Calculated properties

Compound; Symmetry; Case; Method; Remark; Result
Ca4Ag2Au5; P2/m; -; DFT-r2SCAN; -; "main component Vzz of the EFG tensor at Ag 10.6 ×10²¹ V/m²; asymmetry parameter of the electric field gradient at Ag 0.33"
(100)-oriented Al3Ag4 surface; Immm, No. 71; film 7.6 angstroms in thickness; v2-sregTM; -; work function Φ 4.3 eV
SiAsSe; P2/m, No. 10; -; r2SCAN+rVV10; -; theoretical lowest direct bandgap 1.34 eV
calcium sulfide (100)/Ca3SnO(110) interface; -; -; r2SCAN+rVV10 with HSE06 band edges; -; "barrier height for holes going from CaS to Ca3SnO -3.71 eV; barrier height for electrons going from Ca3SnO to CaS -0.551 eV"
Rb2ZrSe3; Cmcm; -; r2SCAN+rVV10; -; "convex hull distance ΔE_hull 0.0 meV/atom; crystal binding energy relative to isolated atoms 4.21 eV atom⁻¹; ρ_calc 4.07 g/cc"
SrCu3As2; C2/m; -; DFT-r2SCAN; -; "intraband plasma frequency 3.16 eV; root-mean-square Fermi velocity 4.99 ×10⁵ m/s; resistivity–mean free path product (ρλ) 26.0 ×10⁻¹⁶ Ω m²; lowest free-carrier plasma energy 2.00 eV; largest principal plasma frequency 3.95 eV; resistivity–mean free path product along the best axis 17.4 ×10⁻¹⁶ Ω m²"
ThK3F8; Pm-3m, No. 221; -; DFT-r2SCAN; -; total magnetic moment per atom 0.1 μ_B/atom
Zn4Ni2Y; P42/mnm, No. 136; -; DFT-r2SCAN; metallic, and in good metals electrons carry most of the heat; "bulk-to-shear modulus ratio 2.95; longitudinal wave speed cL 4.71 km s⁻¹; transverse sound velocity 2.28 km s⁻¹; average sound velocity 2.56 km s⁻¹; ΘD 309 K; κL,min 0.85 W/mK"
Zn2Hg2SSe3; P3m1; -; DFT-PBEsol; -; "shear modulus (VRH average) 19.55 GPa; Young's modulus (Voigt–Reuss–Hill average) 52.79 GPa; elastic stiffness coefficient c11 82.01 GPa; elastic stiffness coefficient c12 46.80 GPa; elastic stiffness coefficient c13 40.88 GPa; elastic stiffness coefficient c33 110.0 GPa"
MoTaTi2GeSi; Pm, No. 6; under +3.6% shear between [001] and [010]; DFT-PBEsol; -; "density of states within about 0.4 eV of the Fermi energy 0.683 states/eV per atom; E(ε) − E(0) 8.690 meV/atom; shearing stress (τ) 4.987 GPa"
Ba2Ag7Zn2; C2/m; -; DFT-r2SCAN; -; "intraband plasma frequency 3.97 eV; root-mean-square Fermi velocity 5.81 ×10⁵ m/s; resistivity–mean free path product (ρλ) 19.7 ×10⁻¹⁶ Ω m²; lowest free-carrier plasma energy 2.18 eV; largest principal plasma frequency 5.05 eV; resistivity–mean free path product along the best axis 12.9 ×10⁻¹⁶ Ω m²"
RhGeTe3; R-3, No. 148; missing Te atom; r2SCAN+rVV10 with HSE06 band edges; -; "(0/−) acceptor level above the valence band 0.55 eV; (0/−) acceptor level below the conduction band 0.05 eV"